## tetragonal Sr2Au2NiO2Se2 (space group I4/mmm, tetragonal)
r2SCAN results
remark: another spin order may be lower
total magnetic moment: 1.66 μB/formula unit

## monoclinic MgMnGa (space group P21/m, monoclinic)
r2SCAN results
total magnetic moment per formula unit: 0.00 μB

## orthorhombic La3CeCu2O8 (space group Amm2, orthorhombic)
BEEF-vdW results
magnetic moment: 0.17 μB per formula unit

## TiTaO4 (space group P-4m2)
r2SCAN results
remark: another spin order may be lower
total magnetic moment: 0.97 μB per formula unit

## hexagonal Sn2Ta3HS6 (space group P63/mcm, hexagonal)
r²SCAN+rVV10 results
total spin moment: 0.00 μB per formula unit

## orthorhombic TlIn2Cl3 (space group Cmcm, orthorhombic)
r²SCAN+rVV10 results
total magnetic moment: 0.00 μB per formula unit

## rhombohedral Rb3Tl3CoBr8 (space group R-3m, rhombohedral)
r²SCAN+U+rVV10 results
total magnetic moment: 3.0 μB per formula unit

## Cd2Sb3I (space group C2/c)
r²SCAN+rVV10 results
magnetic moment: 0.00 μB/formula unit

## rhombohedral TiGa3O6 (space group R3, rhombohedral)
r2SCAN results
remark: another spin order may be lower
magnetic moment: 1.00 μB/formula unit

## tetragonal PbCrS2 (space group P4/nmm, tetragonal)
mBEEF results
remark: another spin order may be lower
total magnetic moment: 3.95 μB/formula unit

## hexagonal Nb4W9Se26 (space group P-62c, hexagonal)
r²SCAN+rVV10 results
total magnetic moment: 0.00 μB per formula unit

## orthorhombic CsRbHg2Cd4Te7 (space group Cmm2, orthorhombic)
r2SCAN results
net moment: 0.00 μB/formula unit